Calculated properties

formula; symmetry; method; result
ErPdBi; F-43m; r2SCAN+rVV10; "unit cell volume (12 atoms) 287.6 Å³; volume per atom 23.97 Å³"
KO3; Cmcm; r²SCAN; "unit cell volume 267.8 Å³; number of atoms in the cell 16"
MoP2; Fd-3m; GGA-PBEsol; "unit cell volume (24 atoms) 1100 Å³; volume per atom 45.85 Å³"
Li4Ca3Si2N6; C2/m; r²SCAN; "unit cell volume 333.0 Å³; number of atoms in the cell 30; volume per atom 11.10 Å³"
TaAsO5; P4/n; r²SCAN; "unit cell volume (Z = 2) 173.4 Å³; volume per atom 12.38 Å³"
LaYMg4Cd2; P4/mmm; GGA-PBEsol; "unit cell volume 186.5 Å³; number of formula units Z 1"
Pb3CdSe4; R-3m; GGA-PBEsol; "unit cell volume (hexagonal axes) 643.2 Å³; number of atoms in the cell 24"
SnTi3N4Cl4; Cmm2; vdW-DF-cx; "unit cell volume 420.4 Å³; number of formula units Z 2"
Pd3AgAuSn; Pm; GGA-PBEsol; "unit cell volume (6 atoms) 96.69 Å³; volume per atom 16.11 Å³"
ScGa3N3As; P3m1; SevenNet-l3i5 (machine-learned potential); "unit cell volume 117.9 Å³; number of formula units Z 1"
NbCoNi; Cmcm; HISS; "unit cell volume 150.1 Å³; number of formula units Z 4"
ZrTi3S8; P1; PET-OMAD-S (machine-learned potential); "unit cell volume 215.1 Å³; number of formula units Z 1; volume per atom 17.92 Å³"